Simulation summary

Compound & Space group & Method & Conventional cell volume [Å³] & Number of formula units Z \\
\hline
Ga2Ni4FeMn & P4/mmm & DFT-r2SCAN & 94.48 & 1 \\